Calculated properties

| compound | symmetry | theory | E_g (r2SCAN, no SOC) [eV] |
|---|---|---|---|
| Fr4O5Te | I4 | r²SCAN | 2.14 |